MoSi₂N₄/SnS vdW heterojunction by r²SCAN+rVV10 → binding energy 17.68 meV/Å², spacing 3.437 Å, interface dipole -0.211 eV
PtTeS/MoSeS vdW heterojunction by r²SCAN+rVV10 → binding energy 16.5 meV/Å², spacing 3.25 Å, interface dipole 0.114 eV
InSe/HfS₂ vdW heterojunction by r²SCAN+rVV10 → binding energy 12.75 meV/Å², spacing 3.382 Å, interface dipole -0.055 eV
ZrSeS/BiOI vdW heterojunction by r²SCAN+rVV10 → binding energy 12.2 meV/Å², spacing 3.52 Å, interface dipole 0.0720 eV
phosphorene/CdI₂ vdW heterojunction by r²SCAN+rVV10 → binding energy 13.18 meV/Å², spacing 3.653 Å, interface dipole 0.088 eV
PbFI/BiClTe vdW heterojunction by r²SCAN+rVV10 → binding energy 10.06 meV/Å², spacing 3.818 Å
SnSb₂Te₄/Sb₂Te₃ vdW heterojunction by r²SCAN+rVV10 → binding energy 15.4 meV/Å², spacing 3.56 Å, interface dipole -0.0273 eV
WSeS/SbI₃ vdW heterojunction by r²SCAN+rVV10 → binding energy 12.58 meV/Å², spacing 3.591 Å, interface dipole 0.055 eV
BiTeCl/GeS vdW heterojunction by r²SCAN+rVV10 (remark: unreliable, as it has next to no gap) → binding energy 12.2 meV/Å², spacing 3.24 Å, interface dipole 0.00843 eV
WSi2N4 on ZrNBr by r²SCAN+rVV10 → binding energy 17.4 meV/Å², spacing 3.37 Å, interface dipole -0.0287 eV
antimonene/HfSe₂ vdW heterojunction by r²SCAN+rVV10 → binding energy 12.9 meV/Å², spacing 3.58 Å, interface dipole -0.135 eV
GeH on PbBi2Te4 by r²SCAN+rVV10 → binding energy 8.48 meV/Å², spacing 2.88 Å, interface dipole -0.0109 eV